First-principles data

With HSE06, we obtain for interstitial vanadium in scheelite-type ScVO4 [I41/a] (remark: further charges may be stable) an E(5+/3+) - E_VBM of 1.54 eV, an E_CBM - E(5+/3+) of 2.44 eV, an E(3+/2+) - E_VBM of 2.19 eV, an E_CBM - E(3+/2+) of 1.79 eV, an E(2+/1+) - E_VBM of 2.26 eV and an E_CBM - E(2+/1+) of 1.71 eV.